Calculated properties

At the r²SCAN+rVV10 level, Ca3PbTe4 [Pm-3m, No. 221] shows a volume of the unit cell of 261.8 Å³ and a number of formula units Z of 1.

At the MACE-MPA-0 (machine-learned potential) level, Li6BiSb [P4/mmm, No. 123] shows a unit cell volume (Z = 1) of 146.3 Å³.

According to r²SCAN+rVV10, Tl3Pb2US6 [C2/m, No. 12] has a conventional cell volume (Z = 2) of 653.5 Å³.

At the GGA-PBEsol level, ZrTaTi2Si4 [Cmmm, No. 65] shows a cell volume of 246.0 Å³, a number of atoms in the cell of 16 and a volume per atom of 15.38 Å³.

According to PET-OMat-S (machine-learned potential), GaAl2P2Sb [Imm2, No. 44] has a unit cell volume (12 atoms) of 283.8 Å³.

According to r²SCANh, Mg16Sn15AsO48 [R3, No. 146] has a unit-cell volume (hexagonal axes, Z = 3) of 2674 Å³.

At the r²SCAN level, dinickel boride (Ni2B) [I4/mcm, No. 140] shows a volume of the unit cell of 102.3 Å³ and a number of atoms in the cell of 12.

According to r²SCAN+rVV10, antiperovskite Mg3AsN has a unit cell volume (Z = 1) of 73.85 Å³ and a volume per atom of 14.77 Å³.

According to LDA, molybdenum diphosphide (MoP2) [Cmc21, No. 36] has a unit-cell volume (12 atoms) of 171.4 Å³ and a volume per atom of 14.28 Å³.

At the GFN1-xTB (tight binding) level, Al2GaPAs2 [P1, No. 1] shows a unit cell volume (Z = 3) of 396.8 Å³.

According to r²SCAN+rVV10, Cs3CoFeO5 [Pc, No. 7] has a conventional cell volume of 393.6 Å³ and a number of atoms in the cell of 20.

According to r²SCAN+rVV10, ScNi2In [Fm-3m] has a conventional cell volume (Z = 4) of 238.1 Å³.

According to r²SCAN+rVV10, Ir2CuNi [I-4m2, No. 119] has a cell volume V of 100.3 Å³ and a number of formula units Z of 2.

According to r²SCAN+rVV10, La2PdI2 [R-3m] has a unit-cell volume (hexagonal axes) of 531.3 Å³ and a number of atoms in the cell of 15.

At the r²SCAN level, BaCaAg4Sn4 [Cmmm] shows a unit cell volume of 517.5 Å³ and a number of atoms in the cell of 20.

At the GGA-PBEsol level, SrIn2As2 [P63/mmc, No. 194] shows a cell volume V (Z = 2) of 279.6 Å³.

According to GGA-PBEsol, ordered Mg0.25Zn0.75Co [P4/mmm, No. 123] has a volume of the unit cell of 96.12 Å³ and a number of atoms in the cell of 8.

According to r²SCAN, RbNa2Au3BiSb [R3m, No. 160] has a unit cell volume (hexagonal axes) of 665.9 Å³, a number of atoms in the cell of 24 and a volume per atom of 27.74 Å³.

At the HSE06 level, K3ScH4F2 [P-1] shows a conventional cell volume of 181.6 Å³ and a number of atoms in the cell of 10.

According to r²SCAN, NiIn4 [Im-3m] has a volume of the unit cell of 228.1 Å³, a number of formula units Z of 2 and a volume per atom of 22.81 Å³.

At the r²SCAN level, Ti2VSn [P42/mmc] shows a unit-cell volume (8 atoms) of 138.2 Å³.

At the HSE06+D3(BJ) level, gallium oxychloride (GaOCl) [Pmmn, No. 59] shows a unit-cell volume of 93.99 Å³ and a number of formula units Z of 2.

According to HSE12s, Ca2Mn2Ge2C [C2/m] (remark: doubtful) has a conventional cell volume (Z = 2) of 279.9 Å³.

According to GGA-PBEsol, bcc Fe [Im-3m] has a volume of the conventional unit cell (2 atoms) of 21.63 Å³.